DFT results

[r2SCAN meta-GGA] Ag1 C1 Ir1 Sr2 (#123): absorptive part of the interband relative permittivity at 3 eV = 6.3, absorptive part of the interband relative permittivity at 5 eV = 3.4
[r2SCAN meta-GGA] In1 Nb6 Sb1 (#200): absorptive part of the interband relative permittivity at 0.5 eV = 100, absorptive part of the interband relative permittivity at 0.75 eV = 56, absorptive part of the interband relative permittivity at 1 eV = 38, absorptive part of the interband relative permittivity at 1.25 eV = 37, absorptive part of the interband relative permittivity at 1.5 eV = 34, absorptive part of the interband relative permittivity at 2 eV = 25
[r²SCAN+rVV10] Pd4 Sn1 Te5 (#12): absorptive part of the interband relative permittivity at 0.5 eV = 48, absorptive part of the interband relative permittivity at 0.75 eV = 34, absorptive part of the interband relative permittivity at 1 eV = 32, absorptive part of the interband relative permittivity at 1.25 eV = 33, absorptive part of the interband relative permittivity at 1.5 eV = 26, absorptive part of the interband relative permittivity at 2 eV = 21
[r2SCAN meta-GGA] MgHf3Ru2 (P4/mmm): absorptive part of the interband relative permittivity at 0.5 eV = 38, absorptive part of the interband relative permittivity at 0.75 eV = 35, absorptive part of the interband relative permittivity at 1 eV = 30, absorptive part of the interband relative permittivity at 1.25 eV = 33, absorptive part of the interband relative permittivity at 1.5 eV = 33, absorptive part of the interband relative permittivity at 2 eV = 28
[r2SCAN meta-GGA] Al1 Cu7 La2 Zn2 (#10): absorptive part of the interband relative permittivity at 0.5 eV = 105, absorptive part of the interband relative permittivity at 0.75 eV = 69, absorptive part of the interband relative permittivity at 1 eV = 47, absorptive part of the interband relative permittivity at 1.25 eV = 29, absorptive part of the interband relative permittivity at 1.5 eV = 20, absorptive part of the interband relative permittivity at 2 eV = 8.9
[r²SCAN+rVV10] Nb1 Te3 (#63): absorptive part of the interband relative permittivity at 0.5 eV = 33, absorptive part of the interband relative permittivity at 0.75 eV = 21, absorptive part of the interband relative permittivity at 1 eV = 12, absorptive part of the interband relative permittivity at 1.25 eV = 9.2, absorptive part of the interband relative permittivity at 1.5 eV = 8.9, absorptive part of the interband relative permittivity at 2 eV = 11
[r2SCAN meta-GGA] Ga4 La3 Si2 (#12): absorptive part of the interband relative permittivity at 0.5 eV = 13, absorptive part of the interband relative permittivity at 0.75 eV = 16, absorptive part of the interband relative permittivity at 1 eV = 22, absorptive part of the interband relative permittivity at 1.25 eV = 28, absorptive part of the interband relative permittivity at 1.5 eV = 33, absorptive part of the interband relative permittivity at 2 eV = 17
[r²SCAN+rVV10] Ba2PdAs2 (C2/m): absorptive part of the interband relative permittivity at 0.5 eV = 17, absorptive part of the interband relative permittivity at 0.75 eV = 9.7, absorptive part of the interband relative permittivity at 1 eV = 13, absorptive part of the interband relative permittivity at 1.25 eV = 6.4, absorptive part of the interband relative permittivity at 1.5 eV = 6.5, absorptive part of the interband relative permittivity at 2 eV = 9.4
[r²SCAN+rVV10] Nb1 S1 Se1 (#164): absorptive part of the interband relative permittivity at 3 eV = 10, absorptive part of the interband relative permittivity at 5 eV = 9.6
[r2SCAN meta-GGA] Fe3Pt (Cmcm): absorptive part of the interband relative permittivity at 0.5 eV = 73, absorptive part of the interband relative permittivity at 0.75 eV = 51, absorptive part of the interband relative permittivity at 1 eV = 37, absorptive part of the interband relative permittivity at 1.25 eV = 29, absorptive part of the interband relative permittivity at 1.5 eV = 22, absorptive part of the interband relative permittivity at 2 eV = 18
[r2SCAN meta-GGA] In5 Rh6 Y1 (#65): absorptive part of the interband relative permittivity at 0.5 eV = 41, absorptive part of the interband relative permittivity at 0.75 eV = 30, absorptive part of the interband relative permittivity at 1 eV = 27, absorptive part of the interband relative permittivity at 1.25 eV = 22, absorptive part of the interband relative permittivity at 1.5 eV = 20, absorptive part of the interband relative permittivity at 2 eV = 18
[r2SCAN meta-GGA] Sr2Pt4Ga3Sb (P-4m2): absorptive part of the interband relative permittivity at 3 eV = 7.1, absorptive part of the interband relative permittivity at 5 eV = 5.2